Crystal	Symmetry	Theory	T_CW [K]
CoMo2Sb2O10	C2/c	r²SCAN+U	0.85